First-principles data

Within GGA-PBEsol, trigonal BaBi<sub>2</sub>O<sub>6</sub> in P-31m is found to have a lowest optical phonon at the zone centre (negative if imaginary) of 84.66 cm⁻¹, a mean electronic relative permittivity of 4.386, a mean linear thermal expansion coefficient at 300 K of 5.512 10⁻⁶/K, a mean Grüneisen parameter at 300 K of 0.577, a heat capacity at constant pressure at 300 K of 184.23 J/(mol K) and an entropy at 298.15 K of 232.38 J/(mol K).
Within GGA-PBEsol, tetragonal Sc<sub>3</sub>In<sub>2</sub>N<sub>5</sub> in I4/mmm is found to have a lowest optical phonon at the zone centre (negative if imaginary) of 94.27 cm⁻¹, a mean linear thermal expansion coefficient at 300 K of 9.199 10⁻⁶/K, a mean Grüneisen parameter at 300 K of 1.924, a heat capacity at constant pressure at 300 K of 203.9 J/(mol K) and an entropy at 298.15 K of 201.9 J/(mol K).